DFT results

HSE06 run on thallium iron bromide (TlFeBr₄) (space group Pnna) (remark: not the ground state) finished: formation energy = -0.96 eV per atom
r2SCAN+rVV10 run on cesium osmium chloride (CsOsCl₆) (space group R-3m) finished: formation energy = -1.17 eV per atom